{"formula": "BaTm2O4", "sg": "Cmcm", "xc": "PBE", "conventional cell volume (28 atoms) [Å³]": 432.3, "volume per atom [Å³]": 15.44}
{"formula": "ScNiAs", "sg": "F-43m", "xc": "PET-OMat-S (machine-learned potential)", "conventional cell volume [Å³]": 197.8, "number of atoms in the cell": 12}
{"formula": "cubic double perovskite strontium aluminum tantalate", "xc": "MACE-MPA-0 (machine-learned potential)", "conventional cell volume [Å³]": 485.8, "number of formula units Z": 4}
{"formula": "stannite Cu2CdSnS4", "sg": "I-42m", "xc": "PET-OMat-S (machine-learned potential)", "conventional cell volume [Å³]": 347.4, "number of formula units Z": 2}
{"formula": "chalcopyrite CuGaSe2", "sg": "I-42d", "xc": "HSE06", "conventional cell volume [Å³]": 354.6, "number of formula units Z": 4}
{"formula": "Cd4Hg2STe5", "sg": "P3m1", "xc": "PBE", "conventional cell volume [Å³]": 417.0, "number of atoms in the cell": 12}
{"formula": "beryllium aluminate (BeAl2O4)", "sg": "Pnma", "xc": "HSEsol", "conventional cell volume (28 atoms) [Å³]": 223.2}
{"formula": "Sr3Ca2Al5Sn", "sg": "P-6m2", "xc": "r2SCAN", "conventional cell volume (11 atoms) [Å³]": 304.1}